DFT results

When Ti on Mg's site in geikielite (MgTiO3) [R-3] is calculated with r2SCAN with HSE06 band edges (remark: further charges may be stable), the (2+/+) double donor level above the valence band is 3.93 eV, the (2+/+) double donor level below the conduction band is 1.38 eV, the (+/0) donor level above the valence band is 4.33 eV, the (+/0) donor level below the conduction band is 0.98 eV and the (0/-) acceptor level above the valence band is 4.59 eV.

When Ge on Zr's site next to Sc on Zr's site in monoclinic ZrO2 [P21/c] is calculated with PBE0 (remark: the host may rearrange around Ge_Zr–Sc_Zr(+1)), the (+/0) donor level above the valence band is 0.82 eV.

We ran r2SCAN with HSE06 band edges on Er on Mg's site in MgTi2O2(PO4)2 [P21/c] (remark: further charges may be stable; 4f levels left out) and found that its (+/0) donor level above the valence band is 3.90 eV and its (+/0) donor level below the conduction band is 1.16 eV.

We ran r²SCAN on W on In's site in InGaZnO4 [P2/m] (an ordered alloy) and found that its (2+/+) double donor level above the valence band is 1.79 eV.